First-principles data

We ran PET-MAD, by heating in classical dynamics on LaTa₃WO₁₂ (Pm) (temperature: 1200) and found that its T_s (first symmetry-changing transition of the MD-averaged structure, universal ML potential) is 338 K.